InAuPdSb in F-43m / PBE / volume of the unit cell 338.2 Å³ / number of atoms in the cell 16
In₇AlAs₈ in Pmm2 / MS2 / unit cell volume 440.7 Å³ / number of formula units Z 1 / volume per atom 27.54 Å³
Ba3RuSb2O6 in P-3m1 / r2SCAN / volume of the conventional unit cell 204.8 Å³ / number of formula units Z 1
CsInCl3 in I4/m / revTPSS / conventional cell volume (100 atoms) 3282 Å³
AlGa₅P₂As₄ in P1 / PET-OMat-S (machine-learned potential) / cell volume V (Z = 1) 272.9 Å³
NiAs-type MgS / SCAN0 / unit cell volume (Z = 2) 69.44 Å³
Ca₂Mg₃Cu in R-3m / PBEsol / unit cell volume (hexagonal axes, Z = 3) 439.5 Å³ / volume per atom 24.42 Å³
Al4BN4Sb in R3m / r2SCAN / unit cell volume (hexagonal axes) 375.3 Å³ / number of atoms in the cell 30
Li₂CdCl₄ in Fd-3m / PBEsol / cell volume 1180 Å³ / number of atoms in the cell 56 / volume per atom 21.07 Å³
orthorhombic OsB₂ in Pmmn / r2SCAN / cell volume V (Z = 2) 55.17 Å³
Mg₂ZnSSe₂ in Cmc2₁ / PBEsol / conventional cell volume 566.9 Å³ / number of formula units Z 4
WMoCuPt in Pmmm / PBEsol / volume of the unit cell (Z = 1) 57.21 Å³